| crystal | symmetry | method | remark | energy relative to the composition-weighted average of Sr<sub>3</sub>SnO and Sr<sub>3</sub>GeO in their Pm-3m forms [meV/atom] |
|---|---|---|---|---|
| Sr6SnGeO2 | Fm-3m | r²SCAN | doubtful: the cell and its end members may not have kept one structure | 3.772 |